Calculated properties

We ran r2SCAN+rVV10 and r2SCAN on Se3 Si2 Te1 (Cm) and found that its band center of the strongest IR absorption is 365 cm⁻¹, its infrared intensity IIR of the strongest IR-active phonon is 1442 km/mol, its IR intensity summed over all modes is 1810 km/mol and its highest polar longitudinal optical phonon frequency is 481 cm⁻¹. We ran r2SCAN and HSE06 on Cl1 Eu1 H1 (P4/nmm) and found that its band center of the strongest IR absorption is 805 cm⁻¹, its infrared intensity IIR of the strongest IR-active phonon is 1626 km/mol, its IR intensity summed over all modes is 2529 km/mol and its highest polar longitudinal optical phonon frequency is 1050 cm⁻¹. We ran r2SCAN+U and HSE06 on Ca1 Mn1 O8 P2 Sr1 (P-1) and found that its band center of the strongest IR absorption is 947 cm⁻¹, its infrared intensity IIR of the strongest IR-active phonon is 998 km/mol, its IR intensity summed over all modes is 8128 km/mol and its highest polar longitudinal optical phonon frequency is 1158 cm⁻¹. When YFeW2O8 (P-1) is calculated with r2SCAN+U and HSE06, the band center of the strongest IR absorption is 687 cm⁻¹, the infrared intensity IIR of the strongest IR-active phonon is 1654 km/mol, the IR intensity summed over all modes is 12499 km/mol and the highest polar longitudinal optical phonon frequency is 907 cm⁻¹. When Be1 Cs1 O4 P1 (Pnma) is calculated with r2SCAN meta-GGA, the band center of the strongest IR absorption is 1034 cm⁻¹, the infrared intensity IIR of the strongest IR-active phonon is 886 km/mol, the IR intensity summed over all modes is 5369 km/mol and the highest polar longitudinal optical phonon frequency is 1241 cm⁻¹. We ran r2SCAN and HSE06 on Cu1 O11 P4 (P-1) and found that its band center of the strongest IR absorption is 1046 cm⁻¹, its infrared intensity IIR of the strongest IR-active phonon is 1986 km/mol, its IR intensity summed over all modes is 12566 km/mol and its highest polar longitudinal optical phonon frequency is 1382 cm⁻¹. When F6 Ga2 Mn1 (C2/c) is calculated with r2SCAN+U and HSE06, the band center of the strongest IR absorption is 510 cm⁻¹, the infrared intensity IIR of the strongest IR-active phonon is 473 km/mol, the IR intensity summed over all modes is 2247 km/mol and the highest polar longitudinal optical phonon frequency is 634 cm⁻¹.